DFT-PBE gives Zn2SnSiO6 (R3, #146) a unit cell volume (hexagonal axes) of 320.9 Å³ and a number of formula units Z of 3.

r2SCANh predicts that cadmium orthosilicate (C2/m, #12) has a volume of the unit cell of 149.5 Å³, a number of atoms in the cell of 14 and a volume per atom of 10.68 Å³.

r2SCAN+rVV10 predicts that Ba4ZrN4 (P-1, #2) has a unit cell volume (18 atoms) of 398.9 Å³.

DFT-PBEsol gives tantalum arsenide (I41md, #109) a unit cell volume of 136.7 Å³ and a number of formula units Z of 4.

r2SCAN+rVV10 gives Ti2HSe (P4/nmm, #129) a unit cell volume (8 atoms) of 111.8 Å³.

r2SCAN+rVV10 gives CaSc2I6 (P-1) a cell volume V (Z = 2) of 643.7 Å³.

rev-vdW-DF2 gives WSnTe4 (Pmn21, #31) a unit cell volume of 354.0 Å³ and a number of formula units Z of 2.

DFT-HSE06 gives ZrTi2WC4 (C2/m) a cell volume V of 170.5 Å³ and a number of formula units Z of 2.